Calculated properties

- YMnPdSi2 (100) surface [No. 119], 8.0 Å thick: r2SCAN net moment 0.80 μB per atom
- Ce3NCl3 [No. 11]: HSE06 calculated band gap 0.00 eV
- La2CoSiGe [Cm]: vdW-DF-C09 calculated band gap 0.00 eV
- NaLa2CoO6 [P21/c]: r2SCAN+U energy above hull 85 meV/atom, density 6.09 g/cm³
- MnP2S8 [No. 2]: r2SCAN+rVV10 bulk over shear modulus 1.46, longitudinal sound speed 4.13 km/s, transverse sound speed 2.47 km/s, mean sound speed 2.73 km/s, Debye temperature 290 K, minimum lattice thermal conductivity 0.64 W/(m K)
- ordered Hf0.8Ti0.2Zn (101) surface [No. 123], 12.6 Å thick: r2SCAN+SOC (remark: doubtful: it includes the strain energy of another functional's geometry) surface energy 2.18 J/m²
- Sr2Pd4Zn3Sn [No. 115]: r2SCAN interband ε2 (0.5 eV) 99, interband ε2 (0.75 eV) 56, interband ε2 (1 eV) 32, interband ε2 (1.25 eV) 26, interband ε2 (1.5 eV) 18, interband ε2 (2 eV) 11
- Y3InO [No. 221]: r2SCAN rms displacement along one axis at 298 K (Y) 0.083 Å, rms displacement along one axis at 298 K (In) 0.085 Å, rms displacement along one axis at 298 K (O) 0.083 Å
- LaMg2CrH8 [P-3m1]: HSE06 sizes of the largest moments within atomic spheres (Cr) 0.74 μB
- YGaAl2 [No. 123], neutral Y self-interstitial (Y_{i}), 32-site supercell: HSE06 density of states within about 0.4 eV of the Fermi level 0.347 states/eV per atom
- ThP2O7 [No. 205]: r2SCAN elastic constant (C11) 176 GPa, elastic constant (C12) 82.8 GPa, elastic constant (C44) 22.4 GPa
- MnPtNi4 [Cmmm], +0.75% uniaxial strain along [100]: HSE12s density of states within about 0.2 eV of the Fermi level 0.236 states/eV per atom, spin polarisation near the Fermi level -27.36 %, largest spin moment on one atom 4.463 μB, energy relative to the unstrained cell 0.231 meV/atom, uniaxial stress, positive in tension 0.778 GPa
- CdAlAsSe [No. 160], holes in the valence band: r2SCAN+SOC Seebeck coefficient at 600 K (doping 1e+18 per cm³) 572 μV/K, Seebeck coefficient at 600 K (doping 1e+19 per cm³) 378 μV/K, Seebeck coefficient at 600 K (doping 1e+20 per cm³) 210 μV/K, Seebeck coefficient at 600 K (doping 1e+21 per cm³) 89 μV/K
- Ba3CaF8 [I4/mmm]: r2SCAN electron mass (in the ab plane) 0.77 m_e, electron mass (along c) 1.2 m_e
- C2H8CdI2N4S2 [No. 14]: rVV10 energy of formation -0.37 eV per atom
- Sr2Ti2O5 [No. 55]: r2SCAN+U shear modulus 72.1 GPa, Young's modulus 180 GPa, Poisson ratio 0.25, density 4.89 g/cm³, hydrostatic bulk modulus 116 GPa, universal anisotropy index 0.19